Q: What does DFT-r2SCAN give for RaSiSe3 (space group Pnma)?
A: The conventional cell volume (20 atoms) is 591.8 Å³.